Crystal, Space group, Functional, Result
orthorhombic Ni-Cu compound Ni₅Cu₃, Cmmm, r²SCAN, unit cell volume (Z = 2) 172.9 Å³
trigonal In₃AlGa₂P₃Sb₃, P31m, GGA-PBEsol, unit cell volume 324.0 Å³; number of atoms in the cell 12; volume per atom 27.00 Å³
LuTaO4, I41/amd, GGA-PBEsol, unit cell volume 336.6 Å³; number of atoms in the cell 24; volume per atom 14.02 Å³
RbC8, Fddd, r²SCAN, unit cell volume (Z = 8) 959.8 Å³